formula; symmetry; case; method; remark; result
B2 DyCd; -; -; r2SCAN meta-GGA; -; "5d orbital population per Dy atom (occupied states) 2.5; occupied Dy 5d band center relative to the Fermi level -1.69 eV; 4d orbital population per Cd atom (occupied states) 9.9; occupied Cd 4d band center relative to the Fermi level -8.96 eV"
orthorhombic Zr4NiGa3; Pmm2; -; r2SCAN meta-GGA; -; "modulus of rigidity 61.5 GPa; modulus of elasticity 159 GPa; Poisson ratio 0.29; density ρ 7.04 g/cc; K 127 GPa; A_U 1.6"
orthorhombic La6Ga5Al; Immm; -; r2SCAN meta-GGA; -; "imaginary part of the interband dielectric function at 3 eV 11; imaginary part of the interband dielectric function at 5 eV 6.6"
hexagonal Ac2Mg6Si3; P-62m; -; r2SCAN meta-GGA; -; "imaginary part of the interband dielectric function at 0.5 eV 7.1; imaginary part of the interband dielectric function at 0.75 eV 16; imaginary part of the interband dielectric function at 1 eV 26; imaginary part of the interband dielectric function at 1.25 eV 24; imaginary part of the interband dielectric function at 1.5 eV 26; imaginary part of the interband dielectric function at 2 eV 36"
tetragonal Cs2AgCl5; I4mm; -; r²SCAN+rVV10; -; "first-neighbor distance r(Ag–Cl) 2.35 angstrom; first-neighbor distance r(Cs–Cl) 3.53 angstrom"
Pt2RhGe; Fmmm; -; r2SCAN meta-GGA; -; "unscreened intraband plasma energy 3.13 eV; fraction of incident sunlight absorbed by an opaque specimen 40 %; T_vis of a 10 nm film 14 %; mean imaginary part of the interband dielectric function from 800 to 2500 nm 41"
monoclinic Cu2HfTe2Se; C2/m; -; r2SCAN meta-GGA; -; "electron polaron coupling constant α 0.500; E_b (electron polaron) 9.6 meV; electron polaron mass 1.1 m_e; α_h 0.293; h⁺ polaron binding energy 5.6 meV; hole polaron effective mass 0.35 m_e"
triclinic Nd2(C2O4)3·6H2O(1-10) slab; P-1; top layer H, then half a layer of O2H2, H, H, half a layer of O, H, half a layer of O, NdOH (out of NdO2H2), O and CO2, from the bulk band edges; r²SCAN+rVV10; 4f levels left out; E_vac − E_CBM 2.40 eV
tetragonal Rh4AuIn5; P4/mmm; -; r2SCAN meta-GGA; -; "average Rh Bader charge -0.70 e; average Au Bader charge -0.71 e; average In Bader charge 0.70 e"
orthorhombic Mn2V3O8; Pca21; gap: HSE06, wavelength: 248, period: 100, width: 30, height: 150; r²SCAN+U with the gap of HSE06, with independent particles; -; "thin-film refractive index (n) at λ = 248 nm 2.50; thin-film extinction coefficient (k) at λ = 248 nm 0.52"
orthorhombic Nb4PTe4; Pbam; -; r²SCAN+rVV10; -; "5p orbital population per Te atom (occupied states) 4.2; occupied Te 5p band center relative to the Fermi level -3.10 eV"
cubic ruthenium aluminide (100) grown on rhombohedral NaInS2(10-14); -; -; r²SCAN+rVV10; this method failed a lab check: work of separation; work per unit area to separate the interface into two free surfaces 2.51 J/m^2
cubic Hf7NbN8; Fm-3m; -; r2SCAN meta-GGA; -; "density ρ 13.13 g/cc; energy relative to competing phases 50 meV/atom; atomization energy per atom 7.38 eV per atom; D(E_F) 0.31 per eV per atom"
monoclinic SrLaFe3O7; P21; -; r²SCAN+U; -; average volume per atom 14.7 A^3/atom
CuPt-ordered GaAlAs2; R3m; -; DFT-LDA; -; calculated direct band gap 0.862 eV
cubic Cu4AuSb; F-43m; -; r2SCAN meta-GGA; -; "modulus of rigidity 39.9 GPa; modulus of elasticity 109 GPa; Poisson ratio 0.36; density ρ 11 g/cc; K 131 GPa; A_U 0.21"
orthorhombic YbAlO3; -; -; r2SCAN meta-GGA; -; "onset of opposite-spin states below the top of the valence band 0.37 eV; onset of opposite-spin states above the bottom of the conduction band 5.69 eV"
monoclinic YCuS2; P2/m; -; r2SCAN meta-GGA; without LO-TO splitting; highest phonon wavenumber at q = 0 (without LO–TO splitting) 334 1/cm
Pd4Ag5; I4/mmm; (001) surface, 7.9 Å film; r²SCAN+D3(BJ); doubtful; average DOS within approximately ±0.2 eV of the Fermi level 0.435 states/eV per atom
hexagonal CaAl12O19; P63/mmc; -; r2SCAN meta-GGA; -; "first-neighbor distance r(Al–O) 1.75 angstrom; first-neighbor distance r(Ca–O) 2.70 angstrom"
pectolite (NaCa2Si3O8(OH)); -; holes; HSE06 with spin–orbit coupling; The holes are so heavy that they may hop rather than move in bands, which the calculation assumes; "thermoelectric power (TEP) at 600 K with doping of 1e+18 per cubic centimetre 832 μV/K; thermoelectric power (TEP) at 600 K with doping of 1e+19 per cubic centimetre 634 μV/K; thermoelectric power (TEP) at 600 K with doping of 1e+20 per cubic centimetre 436 μV/K; thermoelectric power (TEP) at 600 K with doping of 1e+21 per cubic centimetre 236 μV/K"
tetragonal CoNi2Si2; I4/mmm; keeping the WNi2Si2 lattice; WC; -; total magnetic moment per atom 0.17 Bohr magnetons per atom
triclinic Cu2InAlSeS3; P1; -; GAM; -; lowest optical phonon frequency at Γ (imaginary shown as negative) 56.76 1/cm
trigonal Cu2GeSe3; P31m; -; r2SCAN meta-GGA; -; "position of the reflectivity dip 620 nm; reflectance at the dip minimum 27 %"